Computed values

Within r²SCAN with HSE06 band edges, N substituting for O (N_O) in monoclinic monocalcium aluminate (CaAl2O4) (space group P21/m) (2e Wyckoff site, (x, y, z) = (0.14, 0.25, 0.07)) (remark: further charges may be stable) is found to have a (3+/+) charge transition level below the CBM of 6.50 eV, a (+/0) charge transition level above the VBM of 1.03 eV, a (+/0) charge transition level below the CBM of 5.85 eV, a (0/-) charge transition level above the VBM of 2.40 eV and a (0/-) charge transition level below the CBM of 4.48 eV.
Within r²SCAN with HSE06 band edges, N substituting for O (N_O) in monoclinic Ca5SrO6 (space group C2/m) (crystallographic site 4i, (x, y, z) = (0.26, 0, 0.74)) (remark: further charges may be stable) is found to have a (3+/+) charge transition level below the CBM of 4.70 eV, a (+/0) charge transition level above the VBM of 1.08 eV, a (+/0) charge transition level below the CBM of 4.11 eV, a (0/-) charge transition level above the VBM of 2.56 eV and a (0/-) charge transition level below the CBM of 2.64 eV.